ZrMoSi (Pnma); GAM; cell volume V: 195.0 Å³; number of formula units Z: 4
KHg2 (P6/mmm); r2SCAN meta-GGA; cell volume V: 93.12 Å³; number of formula units Z: 1; volume per atom: 31.04 Å³
Mn3Pt (Pm-3m); r2SCAN meta-GGA (remark: doubtful); cell volume V: 60.74 Å³; number of formula units Z: 1
CClN (Imm2); DFT-LDA; cell volume V: 113.7 Å³; number of atoms in the cell: 6
C10H6Cl2N4 (P-1); r2SCAN+D3(BJ); cell volume V (Z = 2): 503.5 Å³
Ga2NAs (P3m1); MACE-MPA-0 (machine-learned potential); cell volume V (Z = 1): 69.27 Å³; volume per atom: 17.32 Å³
RbAu3PBr (P3m1); AM05; cell volume V: 170.5 Å³; number of atoms in the cell: 6
YZr2O5Cl (P2_1/c); r2SCAN+rVV10; cell volume V (Z = 4): 487.1 Å³
magnesium metasilicate (Cm); DFT (PBEsol); cell volume V (Z = 4): 198.1 Å³
Hf3As4 (I-43d); PET-OMat-S (machine-learned potential); cell volume V: 540.3 Å³; number of formula units Z: 4
ZrTaS3Te (P3m1); PBE+D3(BJ); cell volume V: 127.5 Å³; number of atoms in the cell: 6; volume per atom: 21.25 Å³
tetrapotassium cadmium hexachloride (R-3c); MACE-MPA-0 (machine-learned potential); cell volume V (hexagonal axes, Z = 6): 2009 Å³
CaAuCuSi2 (I-4m2); SOGGA11; cell volume V (10 atoms): 184.3 Å³
BaAg5In (Pnma); r2SCAN meta-GGA; cell volume V (28 atoms): 623.0 Å³
TiVSi4 (P2/c); DFT-LDA; cell volume V (12 atoms): 154.5 Å³; volume per atom: 12.88 Å³
La3Ni3Sn (P6_3/m); r2SCAN meta-GGA; cell volume V (Z = 2): 343.4 Å³; volume per atom: 24.53 Å³